* gamma-WFe2O6: r2SCAN+U RMS atomic displacement (Fe, a axis, 298 K) 0.070 Å, b-axis RMS displacement of Fe at 298 K 0.070 Å, rms thermal displacement of Fe atoms parallel to c at 298 K 0.064 Å, RMS atomic displacement (W, a axis, 298 K) 0.058 Å, b-axis RMS displacement of W at 298 K 0.058 Å, rms thermal displacement of W atoms parallel to c at 298 K 0.054 Å
* CsSO3F in #14: DFT-r2SCAN RMS atomic displacement (Cs, a axis, 298 K) 0.166 Å, b-axis RMS displacement of Cs at 298 K 0.163 Å, rms thermal displacement of Cs atoms parallel to c at 298 K 0.162 Å, RMS atomic displacement (S, a axis, 298 K) 0.153 Å, b-axis RMS displacement of S at 298 K 0.152 Å, rms thermal displacement of S atoms parallel to c at 298 K 0.162 Å
* AgAlSiO4 in I-4: DFT-r2SCAN rms thermal displacement of Ag atoms parallel to c at 298 K 0.146 Å, square root of the mean-square displacement (MSD) of Ag along an axis normal to c at 298 K 0.110 Å, rms thermal displacement of Al atoms parallel to c at 298 K 0.082 Å, square root of the mean-square displacement (MSD) of Al along an axis normal to c at 298 K 0.076 Å, rms thermal displacement of Si atoms parallel to c at 298 K 0.079 Å, square root of the mean-square displacement (MSD) of Si along an axis normal to c at 298 K 0.077 Å
* VO in Pmmn: r2SCAN+U RMS atomic displacement (V, a axis, 298 K) 0.056 Å, b-axis RMS displacement of V at 298 K 0.059 Å, rms thermal displacement of V atoms parallel to c at 298 K 0.061 Å, RMS atomic displacement (O, a axis, 298 K) 0.066 Å, b-axis RMS displacement of O at 298 K 0.067 Å, rms thermal displacement of O atoms parallel to c at 298 K 0.068 Å
* calciotantite (Ta4CaO11): DFT-r2SCAN rms thermal displacement of Ca atoms parallel to c at 298 K 0.094 Å, square root of the mean-square displacement (MSD) of Ca along an axis normal to c at 298 K 0.087 Å, rms thermal displacement of Ta atoms parallel to c at 298 K 0.054 Å, square root of the mean-square displacement (MSD) of Ta along an axis normal to c at 298 K 0.064 Å, rms thermal displacement of O atoms parallel to c at 298 K 0.079 Å, square root of the mean-square displacement (MSD) of O along an axis normal to c at 298 K 0.083 Å
* Sc2TeSe2 in #71: r2SCAN+rVV10 RMS atomic displacement (Sc, a axis, 298 K) 0.092 Å, b-axis RMS displacement of Sc at 298 K 0.090 Å, rms thermal displacement of Sc atoms parallel to c at 298 K 0.105 Å, RMS atomic displacement (Te, a axis, 298 K) 0.085 Å, b-axis RMS displacement of Te at 298 K 0.205 Å, rms thermal displacement of Te atoms parallel to c at 298 K 0.087 Å
* delafossite LuAgO2 in R-3m: DFT-r2SCAN rms thermal displacement of Ag atoms parallel to c at 298 K 0.077 Å, square root of the mean-square displacement (MSD) of Ag along an axis normal to c at 298 K 0.151 Å, rms thermal displacement of Lu atoms parallel to c at 298 K 0.103 Å, square root of the mean-square displacement (MSD) of Lu along an axis normal to c at 298 K 0.067 Å, rms thermal displacement of O atoms parallel to c at 298 K 0.082 Å, square root of the mean-square displacement (MSD) of O along an axis normal to c at 298 K 0.085 Å
* PdP2 in #15: DFT-r2SCAN RMS atomic displacement (Pd, a axis, 298 K) 0.076 Å, b-axis RMS displacement of Pd at 298 K 0.062 Å, rms thermal displacement of Pd atoms parallel to c at 298 K 0.060 Å, RMS atomic displacement (P, a axis, 298 K) 0.076 Å, b-axis RMS displacement of P at 298 K 0.064 Å, rms thermal displacement of P atoms parallel to c at 298 K 0.062 Å
* Ga3O7P in #160: DFT-r2SCAN rms thermal displacement of Ga atoms parallel to c at 298 K 0.064 Å, square root of the mean-square displacement (MSD) of Ga along an axis normal to c at 298 K 0.068 Å, rms thermal displacement of P atoms parallel to c at 298 K 0.054 Å, square root of the mean-square displacement (MSD) of P along an axis normal to c at 298 K 0.073 Å, rms thermal displacement of O atoms parallel to c at 298 K 0.088 Å, square root of the mean-square displacement (MSD) of O along an axis normal to c at 298 K 0.094 Å
* Mn3NdBa4O12 in #166: r2SCAN+U rms thermal displacement of Ba atoms parallel to c at 298 K 0.115 Å, square root of the mean-square displacement (MSD) of Ba along an axis normal to c at 298 K 0.092 Å, rms thermal displacement of Nd atoms parallel to c at 298 K 0.068 Å, square root of the mean-square displacement (MSD) of Nd along an axis normal to c at 298 K 0.077 Å, rms thermal displacement of Mn atoms parallel to c at 298 K 0.077 Å, square root of the mean-square displacement (MSD) of Mn along an axis normal to c at 298 K 0.073 Å
* ordered Na0.5Li1.5Si3 in #62: DFT-r2SCAN RMS atomic displacement (Na, a axis, 298 K) 0.122 Å, b-axis RMS displacement of Na at 298 K 0.145 Å, rms thermal displacement of Na atoms parallel to c at 298 K 0.155 Å, RMS atomic displacement (Li, a axis, 298 K) 0.135 Å, b-axis RMS displacement of Li at 298 K 0.149 Å, rms thermal displacement of Li atoms parallel to c at 298 K 0.148 Å